* InAlSe3 (indium aluminum selenide) (R3m, no. 160): rev-vdW-DF2 formation enthalpy -0.65 eV per atom
* L12 ZrIr3 (Pm-3m): HSE06 calculated energy band gap 0.00 eV
* BaAl2ZrO6 (barium aluminum zirconium oxide) (R32, no. 155): PBEsol V/N 10.7 Å3/atom
* NbMn2Ni9 intermetallic (P4/mmm, no. 123): r2SCAN plasma energy 3.22 eV, root mean square (RMS) electron velocity on the Fermi surface 3.03 ×10⁵ m/s, ρ0 × λ 17.3 ×10⁻¹⁶ Ω m², plasma frequency along the direction where it is lowest 2.17 eV, Drude plasma energy (maximum over directions) 3.64 eV, ρ0λ along the best axis 14.2 ×10⁻¹⁶ Ω m²
* Ta5Cr4Mo intermetallic (P4/mmm, no. 123): PET-OMat-S (machine-learned potential) lowest optical-branch frequency at the BZ center (negative for an imaginary mode) 40.61 cm-1
* SrMgIn intermetallic (Pnma, no. 62): r2SCAN product of resistivity and electron mean free path along the least favourable axis 31.2 ×10⁻¹⁶ Ω m²
* HgZn2Se3 (Cc): GW (G0W0 from r2SCAN) calculated minimum vertical gap between the valence and conduction bands 1.57 eV, Z(VBM) 0.76, Z factor at the conduction band edge 0.79, calculated band gap with SOC 1.47 eV, calculated lowest direct bandgap including spin-orbit interaction 1.47 eV
* TaCuAu4 (P4/mmm): r2SCAN elastic modulus c11 211 GPa, elastic modulus c12 142 GPa, elastic modulus c13 151 GPa, elastic modulus c33 191 GPa, elastic modulus c44 59.4 GPa, elastic modulus c66 39.5 GPa